Calculations on HfTa2 (P63/mmc, no. 194) with r²SCAN yield a superconducting temperature at other mu star (0.10) of 9.4 K and a superconducting temperature at other mu star (0.16) of 6.7 K.
With PBEsol, we obtain for Rb3YBr6 (R-3, no. 148) a mean electron effective mass of 0.48 m_e.
With r2SCAN + spin-orbit coupling, we obtain for Sn4TeSe2S (P2/m) (remark: The undoped crystal's own electrons and holes change the coefficient by 10 μV/K or more up to 10¹⁹ per cm³ at 300 K, up to 10²⁰ at 600 K and up to 10²⁰ at 900 K, and the second set's often at heavier doping and lower temperature too. Those values, of which some even have their sign reversed, hang on the overlap, and on giving electrons and holes the same relaxation time. r2SCAN can close a real gap. HSE06 gives these bands no gap) a undoped Seebeck coefficient (third, 300 K) of -48 μV/K, a undoped Seebeck coefficient (third, 600 K) of -47 μV/K and a undoped Seebeck coefficient (third, 900 K) of -13 μV/K.
With r2SCAN+rVV10, we obtain for As2SO6 (P21212, no. 18) a mean on site force constant (As) of 347 N/m, a mean on site force constant (S) of 1186 N/m and a mean on site force constant (O) of 316 N/m.
Calculations on W3Se5S5 (P21, no. 4) with r2SCAN+rVV10 yield a formation energy of -0.6 eV/atom.
Calculations on BaMn(AsO4)2 (C2/m, no. 12) with r2SCAN+U yield an electron density of states mass of 16 m_e, an effective density of conduction states at 300 K of 1.6e+21 per cm³, a distance to the next conduction band of its spin of 0.05 eV, a hole mass of 6.1 m_e, a hole density of states mass of 9.9 m_e and an effective density of valence states at 300 K of 7.8e+20 per cm³.
With r²SCAN, we obtain for the hexagonal La2O3(0001) surface (top layer O, then La) an outer atoms move out from slab middle (O) of -0.06 Å.
With r²SCAN, we obtain for BaPtSi2 (Cmcm, no. 63) a mean Bader basin volume (Ba) of 24.2 Å³, a mean Bader basin volume (Pt) of 25.2 Å³ and a mean Bader basin volume (Si) of 18.9 Å³.
Calculations on the PdTe(0001)/Nb3Te4(10-10) interface with r2SCAN+rVV10 yield a work of separation of 0.853 J/m², a shortest distance across of 2.58 Å and a contact potential of 1.05 eV.
Calculations on a Li–C defect pair (Li_Al–C_N) in wurtzite AlN (P63mc, no. 186) with HSE06 (remark: C_N–Li_Al(+5) can rearrange into a lower defect; C_N–Li_Al(+5) may not be converged; C_N–Li_Al(+4) can rearrange into a lower defect; C_N–Li_Al(+4) may not be converged; C_N–Li_Al can rearrange into a lower defect) yield a transition level above valence band (+5/+4) of 0.37 eV and a transition level below conduction band (+5/+4) of 5.23 eV.
Calculations on MoAl5 on AlGaSb2(110) with r²SCAN yield an interface energy of 1.32 J/m².
With HSE06 + spin-orbit coupling, we obtain for electrons in Nb2O3 (R-3) (remark: The electrons are so heavy that they may hop rather than move in bands, which the calculation assumes) a Seebeck coefficient at 300 K (doping 1e+18 per cm³) of -770 μV/K, a Seebeck coefficient at 300 K (doping 1e+19 per cm³) of -574 μV/K, a Seebeck coefficient at 300 K (doping 1e+20 per cm³) of -375 μV/K and a Seebeck coefficient at 300 K (doping 1e+21 per cm³) of -172 μV/K.
Calculations on NaRuF6 (R-3, no. 148) with r²SCAN yield a net magnetic moment of 0.0 μB/atom.
With HSE06 + spin-orbit coupling, we obtain for Y4TiO4Se4 (C2/m) a undoped Seebeck coefficient (best conducting, 600 K) of -243 μV/K, a undoped Seebeck coefficient (best conducting, 900 K) of -310 μV/K, a undoped Seebeck coefficient (second, 600 K) of 656 μV/K, a undoped Seebeck coefficient (second, 900 K) of 595 μV/K, a undoped Seebeck coefficient (third, 600 K) of 977 μV/K and a undoped Seebeck coefficient (third, 900 K) of 664 μV/K.
With r2SCAN+rVV10, we obtain for the GeSb2Te4(0001)/SrS2(100) interface a work of separation of 0.407 J/m², a shortest distance across of 3.31 Å and an interface dipole of 0.104 eV.
Calculations on TaCl4 (C2/m) with r2SCAN+rVV10 yield a vibrational free energy (50 K) of 35 meV/atom, a vibrational free energy (100 K) of 31 meV/atom, a vibrational free energy (200 K) of 13 meV/atom, a vibrational free energy (298 K) of -16 meV/atom, a vibrational free energy (600 K) of -146 meV/atom and a vibrational free energy (1000 K) of -378 meV/atom.
Calculations on ScPd5Al (P4/mmm, no. 123) with r²SCAN yield an interband ε2 (0.5 eV) of 26, an interband ε2 (0.75 eV) of 36, an interband ε2 (1 eV) of 20, an interband ε2 (1.25 eV) of 10, an interband ε2 (1.5 eV) of 13 and an interband ε2 (2 eV) of 26.
With PET-OMat-S (machine-learned potential), we obtain for VTi3S4Te4 (P3m1) (remark: doubtful: it includes the strain energy of another functional's geometry) a formation energy of -0.9 eV/atom.
With r²SCAN, we obtain for the Cs3Yb(SO4)3(010) surface (Cc, no. 9) (top layer Cs (out of CsO), then O (out of CsO) and Cs) an outer atoms move out from slab middle (Cs) of -0.25 Å.
With r²SCAN, we obtain for BaPd3Si (Imma, no. 74) a resistivity times mean free path along worst axis of 24.8 ×10⁻¹⁶ Ω m².
Calculations on WNi4Ru (Cmmm) with r²SCAN yield a states at the Fermi level per eV per atom of its element (W 5d) of 0.61, a states at the Fermi level per eV per atom of its element (Ni 3d) of 0.88 and a states at the Fermi level per eV per atom of its element (Ru 4d) of 0.94.
Calculations on Sr5Pt2 (C2/c, no. 15) with r²SCAN yield a states at the Fermi level per eV per atom of its element (Sr 4d) of 0.52 and a states at the Fermi level per eV per atom of its element (Pt 5d) of 0.091.
With r2SCAN+U+rVV10, we obtain for Rb2CdNiCl6 (R-3m, no. 166) an energy above hull of 28 meV/atom and a density of 3.58 g/cm³.
Calculations on Sr4Ca4Co5Fe3O24 (P1, no. 1) with r2SCAN+U yield a mean Bader basin volume (Sr) of 14.7 Å³, a mean Bader basin volume (Ca) of 11.6 Å³, a mean Bader basin volume (Co) of 6.9 Å³, a mean Bader basin volume (Fe) of 6.6 Å³ and a mean Bader basin volume (O) of 11.8 Å³.
With r²SCAN, we obtain for La8CoRuPt2 (P2/m, no. 10) a net magnetic moment of 0.0 μB/atom.
Calculations on Ga7As4Sb3 (R3, no. 146) (cell parameters taken from In7As4Sb3) with PBEsol yield a shear modulus (Hill average) of 25.40 GPa, a Young's modulus (Hill average) of 52.18 GPa, an elastic constant C11 of 53.71 GPa, an elastic constant C12 of 1.88 GPa, an elastic constant C13 of -0.60 GPa and an elastic constant C33 of 56.88 GPa.
Calculations on C13H24ClNO (P-1, no. 2) with r2SCAN+rVV10 yield an electrons per atom (filled shells, N 2p) of 2.9, a band centre from the valence band top (filled shells, N 2p) of -6.31 eV, an electrons per atom (filled shells, Cl 3p) of 5.7 and a band centre from the valence band top (filled shells, Cl 3p) of -0.13 eV.
Calculations on the trigonal Si3N4(10-10)/LaGaO3(100) interface with r2SCAN+rVV10 yield a work of separation of 3.57 J/m², a shortest distance across of 1.65 Å and an interface dipole of 3.20 eV.
Calculations on La2MgPt4Zn3 (P-4m2, no. 115) with r²SCAN yield a formation energy of -0.9 eV/atom.
Calculations on Hf4Ta2Sn3C4 (P63/mmc, no. 194) with r²SCAN yield a density of 11.95 g/cm³, an energy above competing phases of 64 meV/atom, a cohesive energy of 6.98 eV/atom and a states at Fermi level of 0.25 per eV per atom.
With r2SCAN+U, we obtain for Sr2CoUO6 (P21/c) (at 300 K) a lattice thermal conductivity of 3.2 W/(m K), an isotopically pure lattice thermal conductivity of 3.2 W/(m K), a lattice thermal conductivity in 100 nm grains of 2.5 W/(m K), a lattice thermal diffusivity of 1.3 mm²/s, an isochoric heat capacity of 2.52 MJ/(m³ K) and a heat capacity weighted anharmonic linewidth percent of frequency of 3.3.
With r²SCAN, we obtain for YRhGe2 (Immm, no. 71) an electrons per atom (filled shells, Ge 4p) of 2.8 and a band centre from the Fermi level (filled shells, Ge 4p) of -3.20 eV.